{"compound": "La₃Mg₁₁", "space_group": "Immm, no. 71", "method": "r2SCAN meta-GGA", "electron population outside the atomic regions per formula unit": 0.82}